Computed values

Q: What does r²SCAN+rVV10 give for Sn2ZnCdO6 (No. 146)?
A: The unit-cell volume (hexagonal axes) is 360.6 Å³, the number of formula units Z is 3 and the volume per atom is 12.02 Å³.

Q: What does LDA give for Sc2CO (P-6m2)?
A: The unit cell volume (Z = 1) is 53.22 Å³.

Q: What does r²SCAN+U give for Sr3MnTiO7 (I4mm)?
A: The volume of the conventional unit cell is 300.2 Å³ and the number of atoms in the cell is 24.

Task: estimate the PET-OMat-S (machine-learned potential) result for Sn4Au3Ni5Zr4 (No. 215).
Answer: volume of the unit cell 278.3 Å³ and number of atoms in the cell 16

Task: estimate the PET-OMAD-S (machine-learned potential) result for Nb2TaTiGe2 (No. 99).
Answer: cell volume (6 atoms) 99.73 Å³

Task: estimate the PBEsol result for In3Li (No. 221).
Answer: volume of the unit cell 89.42 Å³ and number of formula units Z 1

Q: What does PBE give for Ni3Zn2Al (P4/mmm)?
A: The unit cell volume (Z = 1) is 72.66 Å³.

Q: What does r²SCAN+U give for Cs2FeTiO4 (I-4)?
A: The unit cell volume (Z = 2) is 310.6 Å³.

Q: What does PBE give for Pb2SSe (C2/m)?
A: The conventional cell volume is 909.7 Å³, the number of formula units Z is 8 and the volume per atom is 28.43 Å³.

Task: estimate the r2SCAN result for PtLuGe (No. 187).
Answer: conventional cell volume (Z = 2) 112.4 Å³

Q: What does MACE-MPA-0 (machine-learned potential) give for LiC2O2 (No. 12)?
A: The unit cell volume (20 atoms) is 234.8 Å³.

Q: What does PBEsol give for Ag3Cu3O2 (No. 1)?
A: The conventional cell volume is 101.5 Å³ and the number of atoms in the cell is 8.